Simulation summary

crystal	symmetry	method	result
FeTh$_{2}$B$_{10}$	#55	r²SCAN	Th 6d orbital occupancy per atom 2.2; mean energy of the filled thorium 6d states measured from the Fermi level -4.39 eV; Th 5f orbital occupancy per atom 0.7; mean energy of the filled thorium 5f states measured from the Fermi level -2.43 eV; Fe 3d orbital occupancy per atom 6.8; mean energy of the filled iron 3d states measured from the Fermi level -2.05 eV
film of rhombohedral gallium fluoride (10-14) on rhombohedral LaSb$_{5}$O$_{12}$ (10-14)	-	r2SCAN+rVV10	separation work 0.89 J/m^2; minimum interfacial distance 1.81 angstrom; dipole potential step across the interface 2.05 eV
La6Rh3Pd	P21/m	r²SCAN	enthalpy of formation -0.68 eV/atom
CoLa$_{3}$SiS$_{7}$	#173	HSE06	theoretical electronic band gap 1.60 eV